Task: estimate the r2SCAN+U result for V4O7F5 (P1).
Answer: E above hull 11 meV per atom and ρ_calc 3.45 g/cm3

Task: estimate the DFT (r2SCAN) result for CdPb3F8 (Pm-3m).
Answer: E above hull 14 meV per atom, E_coh 3.91 eV/atom, ρ_calc 7.61 g/cm3 and ΔEf with SOC -2.430 eV/atom

Task: estimate the r2SCAN+U result for V4O3F9 (P1).
Answer: E above hull 0.0 meV per atom and ρ_calc 3.48 g/cm3

Q: What does r2SCAN+rVV10 give for GaS2 (P-1)?
A: The E above hull is 118 meV per atom, the E_coh is 3.62 eV/atom and the ρ_calc is 3.34 g/cm3.